| crystal | space group | case | functional | remark | total magnetic moment per atom [μB/atom] |
|---|---|---|---|---|---|
| orthorhombic La₃RhGe | Pnma | - | r2SCAN meta-GGA | - | 0.2 |
| tetragonal FeCo₅Ga₄ | P4/mmm | - | r2SCAN meta-GGA | - | 0.5 |
| tetragonal NpNi₂Ge₂ | P4/mmm | +1.5% axial strain along [001] at fixed cross-section | r2SCAN meta-GGA | - | 0.0 |
| orthorhombic Pb₃MnCl₈ | C222 | - | r2SCAN+U+rVV10 | - | 0.4 |
| PaHfCo2 | I4/mmm | - | r2SCAN meta-GGA | - | 0.0 |
| trigonal molybdenum trioxide | P31m | - | r2SCAN+rVV10 | - | 0.0 |
| orthorhombic lithium carbide | Immm | - | r2SCAN+rVV10 | - | 0.0 |
| orthorhombic Zr₅In₃ | Fmmm | - | r2SCAN meta-GGA | - | 0.0 |
| La3GaSi3 | Imm2 | - | r2SCAN meta-GGA | - | 0.1 |
| monoclinic NaVF₄(001) slab | P2₁/c | film thickness 7.3 Å | r2SCAN meta-GGA | - | 0.3 |
| KWTeO6 | P-31c | - | r2SCAN meta-GGA | - | 0.0 |
| orthorhombic Sr₃Ti₃O₈ | Cmmm | - | r2SCAN meta-GGA | the magnetic order is undecided | 0.0 |
| monoclinic BiMnVO₅ | P2₁/c | - | r2SCAN+U | the magnetic order is undecided | 0.6 |
| orthorhombic Gd₃ScO₆ | Cmc2₁ | - | r2SCAN meta-GGA | the magnetic order is undecided | 0.0 |
| PbGaF7 | Imma | - | r2SCAN meta-GGA | - | 0.0 |
| LiYPaSe4 | Imma | - | r2SCAN+rVV10 | - | 0.0 |
| tetragonal WCo₈ | I4/mmm | - | r2SCAN meta-GGA | - | 1.4 |
| orthorhombic Ti₅C₂S | Pmmn | - | r2SCAN meta-GGA | the magnetic order is undecided | 0.0 |
| triclinic InGa₃Se₅ | P1 | - | r2SCAN+rVV10 | - | 0.0 |
| orthorhombic Mn₈Sn₅ | Pnma | - | r2SCAN meta-GGA | the magnetic order is undecided | 0.0 |
| BaGa2GeTe5 | C2 | - | r2SCAN meta-GGA | - | 0.0 |
| TiAg5 | P4/mmm | on the lattice of HfAg5 | WC | - | 0.2 |
| tetragonal Na₂SrPaF₈ | I-4m2 | - | r2SCAN meta-GGA | - | 0.1 |
| rhombohedral Li₂Y₆N₇ | R-3m | - | DFT (PBEsol) | - | 0.0 |
| trigonal rubidium iron molybdate | P-3m1 | - | PBE+U | in its own antiferromagnetic order | 0.0 |
| monoclinic Li₂Cr(CO₃)(PO₄) | P2₁ | - | r2SCAN+U | - | 0.0 |
| cubic MnSb₃ | Im-3 | - | r2SCAN+rVV10 | - | 0.0 |
| triclinic Li₂Mo₃Se₄ | P1 | - | r2SCANh | - | 0.0 |
| orthorhombic Mn₂PtN | Pmmn | - | r2SCAN meta-GGA | - | 0.0 |
| tetragonal Hf₃VRu₂ | P4/mmm | - | r2SCAN meta-GGA | - | 0.0 |
| orthorhombic TiMo₂Cr₂ | Cmcm | - | r2SCAN meta-GGA | - | 0.2 |
| SrZnVF6 | P312 | - | r2SCAN+U | - | 0.3 |